First-principles data

TiAg (Pm-3m) | MACE-MPA-0 (machine-learned potential) | conventional cell volume 35.55 Å³ | number of formula units Z 1 | volume per atom 17.78 Å³
tetragonal SnGePb₁₄ (P-4m2) | GGA-PBEsol | conventional cell volume 632.0 Å³ | number of formula units Z 1 | volume per atom 39.50 Å³
CuMoO4 (C2/c) | r2SCAN+rVV10 | conventional cell volume 277.8 Å³ | number of formula units Z 4 | volume per atom 11.57 Å³
hexagonal ordered Cu₃Sn₀.₅Ge₀.₅ (P-6m2) | GGA-PBEsol | conventional cell volume (8 atoms) 104.5 Å³
Cs2HgClBr3 (Immm) | PET-MAD-S 1.6 (machine-learned potential) | conventional cell volume (Z = 2) 549.8 Å³ | volume per atom 39.27 Å³
trigonal In₂AlN₃ (P3m1) | GGA-PBEsol | conventional cell volume 82.61 Å³ | number of atoms in the cell 6 | volume per atom 13.77 Å³
thiospinel MgTi₂S₄ | r²SCAN | conventional cell volume (Z = 8) 1109 Å³
LiGaSiTeSe3 (P1) | r2SCAN+rVV10 | conventional cell volume (7 atoms) 177.9 Å³
rhombohedral YGaO₃ (R3c) | r²SCAN | conventional cell volume (hexagonal axes) 337.8 Å³ | number of atoms in the cell 30
rhombohedral Cs₃Ag₃P₂ (R-3m) | PBEsol+D3 | conventional cell volume (hexagonal axes) 699.5 Å³ | number of formula units Z 3
tetragonal Cs₂TcBr₅Cl (I4mm) | r2SCAN+rVV10 | conventional cell volume (18 atoms) 589.7 Å³
monoclinic BiScS₂I₂ (P2₁/m) | r2SCAN+D4 | conventional cell volume 397.6 Å³ | number of formula units Z 2
tetragonal La₂RuRh₃Sb₄ (P-4m2) | r²SCAN | conventional cell volume 216.7 Å³ | number of formula units Z 1
orthorhombic Tl₄ICl₃ (Cmmm) | r2SCAN+rVV10 | conventional cell volume 553.9 Å³ | number of formula units Z 2
monoclinic CuI (C2/m) | PET-OMAD-S+D3(BJ) (machine-learned potential) | conventional cell volume 210.8 Å³ | number of formula units Z 4
monoclinic MgSn₄Se₅ (C2/m) | SevenNet-l3i5 (machine-learned potential) | conventional cell volume (20 atoms) 533.4 Å³
MoNi3Ga2 (P4/mmm) | MACE-MPA-0 (machine-learned potential) | conventional cell volume (6 atoms) 75.65 Å³
monoclinic Mo₂O₅ (Pc) | r2SCAN+U | conventional cell volume (Z = 4) 493.1 Å³
B3 AlP | GFN1-xTB (tight binding) | conventional cell volume (8 atoms) 172.0 Å³
tetragonal PbGeO₄ (P-42₁m) | HISS | conventional cell volume (12 atoms) 133.2 Å³ | volume per atom 11.10 Å³
hexagonal LiMgSn (P-62m) | GGA-PBE | conventional cell volume (9 atoms) 199.7 Å³ | volume per atom 22.19 Å³
monoclinic Zr₈MnNi (C2/m) | GGA-PBEsol | conventional cell volume (Z = 2) 391.5 Å³
NaMgN (P4/nmm) | r²SCAN | conventional cell volume (6 atoms) 81.24 Å³
monoclinic ScTaSe₂S₂ (C2/m) | vdW-DF3-opt2 | conventional cell volume (Z = 2) 265.4 Å³
triclinic GaSb(PO₄)₂ (P1) | r²SCAN | conventional cell volume (12 atoms) 176.3 Å³ | volume per atom 14.69 Å³
cubic HgTe (F-43m) | GGA-PBE | conventional cell volume 295.0 Å³ | number of atoms in the cell 8
tetragonal La₂RuPt₃Al₄ (P-4m2) | r²SCAN | conventional cell volume (Z = 1) 192.8 Å³
orthorhombic TiVTa₂O₈ (Imm2) | HSE06 | conventional cell volume (24 atoms) 269.8 Å³
monoclinic Ta₄SeS₁₁ (Pm) | r2SCAN+D3(BJ) | conventional cell volume 301.9 Å³ | number of formula units Z 1
monoclinic C₁₄H₂₄Ge₂ (C2/m) | HSE06+D3 | conventional cell volume 802.0 Å³ | number of formula units Z 2
rhombohedral Ag₅IO₆ (R-3c) | HSE06 | conventional cell volume (hexagonal axes) 1001 Å³ | number of atoms in the cell 72
rhombohedral Co₂In₂Si₃ (R-3m) | r²SCAN | conventional cell volume (hexagonal axes) 2723 Å³ | number of formula units Z 24